First-principles data

With r2SCAN meta-GGA, we obtain for AuSnSe (P213) a volume of the conventional unit cell (Z = 4) of 284.9 Å³ and a volume per atom of 23.74 Å³.

Calculations on rhombohedral InS (R-3m) with r²SCAN+D3(BJ) yield a unit cell volume (hexagonal axes, Z = 6) of 317.9 Å³.

Calculations on tetragonal NaAlSiS4 (I-4) with HSE06 hybrid DFT yield a unit-cell volume of 331.7 Å³ and a number of atoms in the cell of 14.

Calculations on orthorhombic LaTi2Co2 (Fmmm) with PET-OMat-S (machine-learned potential) yield a volume of the conventional unit cell (20 atoms) of 357.5 Å³.